Calculated properties

yttrium aluminum oxide (YAlO₃) (Pnma, #62)
functional: r²SCAN+rVV10
largest longitudinal-mode acousto-optic figure of merit: 0.12 10⁻¹⁵ s³/kg
Brillouin figure (n⁷p²/ρv)_max: 14.7 10⁻⁹ m² s/kg
pressure dependence of the mean index of refraction d⟨n⟩/dP: 0.20 10⁻³ per GPa
max. stress optical coefficient (SOC): 1.81 per TPa

Rb3La2Ta3O12 (Ia-3d)
functional: DFT-HSE06
calculated energy band gap: 6.04 eV

Ir-Ag-Zn compound IrAg₂Zn₅ (I4/mmm, #139)
functional: DFT-r2SCAN
density of states at the Fermi energy including spin-orbit interaction: 0.27 per eV per atom

Ge1 Mg1 O8 P2 (C2/m, #12), at 600 K
functional: DFT-r2SCAN
lattice thermal conductivity along the a axis within a single 100 nm grain: 4.0 W/mK
b-axis lattice thermal conductivity of a single 100 nm grain: 5.5 W/mK
intragrain lattice thermal conductivity along c for a grain size of 100 nm: 2.7 W/mK